| Compound | Space group | Theory | Highest phonon frequency [cm-1] | Highest longitudinal phonon frequency at gamma [cm-1] | Mean phonon frequency [cm-1] | Debye temperature of the mean phonon frequency [K] | Widest phonon gap [cm-1] | Zero point energy [meV/atom] |
|---|---|---|---|---|---|---|---|---|
| monoclinic Pa₂N₃Cl | C2/m, No. 12 | r2SCAN+rVV10 | 768 | 704 | 307 | 589 | 0 | 57.1 |
| cubic iridium trifluoride (IrF₃) | Fd3̄m, No. 227 | DFT (r2SCAN) | 609 | 606 | 321 | 615 | 67 | 59.6 |